First-principles data

* lithium nickel borate in P-6: r²SCAN+U (remark: the magnetic order is undecided) net magnetic moment 0.67 μB per formula unit
* Bi2NiZrO6 in P21/c: r²SCAN+U net magnetic moment 0.00 μB per formula unit
* K2P3 in Fmmm: r²SCAN net magnetic moment 0.00 μB per formula unit
* GeO2 in Pbca: r²SCAN net magnetic moment 0.00 μB per formula unit
* Ti2AuN in P63/mmc: r²SCAN net magnetic moment 0.00 μB per formula unit
* TlLu2CuTe4 in R3m: r²SCAN+rVV10 net magnetic moment 0.00 μB per formula unit
* beta-boron oxide: r²SCAN0 net magnetic moment 0.00 μB per formula unit
* MnRuFeAl in F-43m: DFT-LDA (remark: not the ground state) net magnetic moment 2.06 μB per formula unit
* La2Rh3Si5 in Ibam: r²SCAN net magnetic moment 0.00 μB per formula unit
* URuSn in P-62m: r²SCAN net magnetic moment 0.00 μB per formula unit
* gadolinium trihydride in P63/mmc: r²SCAN net magnetic moment 0.00 μB per formula unit
* cobalt(III) oxide in P-1: r²SCAN+U net magnetic moment 0.00 μB per formula unit
* Ba3Sc2Cu6Ga2O5 in Pmm2: r²SCAN net magnetic moment 0.00 μB per formula unit
* Sr2RuPbO6 in I4/m: WC (remark: another spin order may be lower) net magnetic moment 2.34 μB per formula unit
* α-gallium germanium telluride: r²SCANh net magnetic moment 0.00 μB per formula unit
* ScZrN2 in P4/mmm: r²SCAN net magnetic moment 0.00 μB per formula unit
* MnPtSe4 in C2/m: rMGGAC (remark: other calculations of this phase find no net moment) net magnetic moment 3.06 μB per formula unit
* diopside (calcium magnesium metasilicate): r²SCAN net magnetic moment 0.00 μB per formula unit
* CrAl in Pm-3m: HSE (remark: not the ground state) net magnetic moment 3.06 μB per formula unit
* BaAg2SiSe4 in I222: r²SCAN net magnetic moment 0.00 μB per formula unit
* CuSiAsTe in Pmn21: r²SCAN net magnetic moment 0.00 μB per formula unit
* LiBiTe2 in Fdd2: r²SCAN net magnetic moment 0.00 μB per formula unit
* CaMnP4O12 in C2/c: r²SCAN+U net magnetic moment 0.00 μB per formula unit
* HfCl2F2 in I4/mmm: r²SCAN net magnetic moment 0.00 μB per formula unit
* Fe3CoAs4 in P21/m: r²SCAN net magnetic moment 0.00 μB per formula unit
* FeCo2Ga3 in P4/mmm: r²SCAN (remark: other calculations of this phase find no net moment) net magnetic moment 2.58 μB per formula unit
* TiHf2NbO8 in P2: HSE (remark: another spin order may be lower) net magnetic moment 1.00 μB per formula unit
* Cu2MoO4 in I41/a: r²SCAN+U net magnetic moment 0.00 μB per formula unit
* Li2HgSn in F-43m: r²SCAN net magnetic moment 0.00 μB per formula unit
* Li2MgO2 in P63/mmc: r²SCAN+rVV10 net magnetic moment 0.00 μB per formula unit
* LiRh in P-6m2: GGA-PBE net magnetic moment 0.00 μB per formula unit
* Zr4IrGa in P4/mcc: r²SCAN (remark: the magnetic order is undecided) net magnetic moment 0.00 μB per formula unit